DFT results

Task: estimate the r2SCAN+rVV10 result for C₁₀H₈Cl₂N₂O₂ in Cc, No. 9.
Answer: number of 2p electrons per nitrogen atom in filled states 3.7, nitrogen 2p band centre (filled states only, valence band top at zero) -4.94 eV, number of 3p electrons per chlorine atom in filled states 5.1 and chlorine 3p band centre (filled states only, valence band top at zero) -2.29 eV

Q: What does r2SCAN give for SrZrNi2As2 in P63/mmc?
A: The number of 4d electrons per zirconium atom in filled states is 3.0, the band center ε_4d − EF of occupied Zr states is -2.83 eV, the number of 3d electrons per nickel atom in filled states is 9.0, the band center ε_3d − EF of occupied Ni states is -1.88 eV, the number of 4s electrons per arsenic atom in filled states is 1.6 and the band center ε_4s − EF of occupied As states is -11.73 eV.

Task: estimate the r2SCAN result for SnRhNiHf in F4̄3m, No. 216.
Answer: number of 5s electrons per tin atom in filled states 1.3, band center ε_5s − EF of occupied Sn states -8.95 eV, number of 5p electrons per tin atom in filled states 3.0 and band center ε_5p − EF of occupied Sn states -4.15 eV

Task: estimate the r2SCAN+rVV10 result for SeOCl₂ in P2₁/c, No. 14.
Answer: number of 4p electrons per selenium atom in filled states 2.3, selenium 4p band centre (filled states only, valence band top at zero) -4.36 eV, number of 3p electrons per chlorine atom in filled states 5.2, chlorine 3p band centre (filled states only, valence band top at zero) -1.40 eV, number of 2p electrons per oxygen atom in filled states 4.7 and oxygen 2p band centre (filled states only, valence band top at zero) -2.29 eV